Q: What does r²SCAN+rVV10 give for La(111) deposited on Ta<sub>2</sub>C(0001)?
A: The separation work is 2.89 J m-2, the work of adhesion W<sub>ad</sub> (at most 2γ_metal) is 1.70 J m-2, the wetting angle is 0 deg and the interface spacing is 2.81 Å.